self-consistent phonons (a learned potential corrected by r2SCAN, on DFT's structure as the potential relaxed it when warm) predicts that GeHLaMg (P-6m2) (temperature: 300) has a F_vib(300 K, SCPH, r2SCAN-corrected MLIP) of 18.5 meV per atom, a SCPH phonon entropy Sph(300 K) from an ML potential with an r²SCAN correction of 105.2 J/(mol K) and a minimum T with no imaginary phonon modes (SCPH + r²SCAN-corrected MLIP) of 0.0 K. self-consistent phonons (a learned potential corrected by r2SCAN+rVV10, on DFT's structure as the potential relaxed it when warm) predicts that Cs3Bi (Fm-3m) (temperature: 300) has a F_vib(300 K, SCPH, r2SCAN-corrected MLIP) of -123.9 meV per atom and a SCPH phonon entropy Sph(300 K) from an ML potential with an r²SCAN correction of 256.4 J/(mol K).